Calculated properties

formula & space group & method & result \\
\hline
Ge & P6$_{3}$/mmc, hexagonal & PET-OMAD-S (machine-learned potential) & volume of the unit cell (4 atoms) 73.50 Å³ \\
fcc Sc & - & GGA-PBEsol & volume of the unit cell (4 atoms) 94.07 Å³; volume per atom 23.52 Å³ \\